Simulation summary

1. YWN3 [R3c]: r2SCAN unit cell volume (hexagonal axes) 366.7 Å³, number of formula units Z 6, volume per atom 12.22 Å³
2. PdCo3 [P-6m2]: PBEsol unit cell volume 46.55 Å³, number of atoms in the cell 4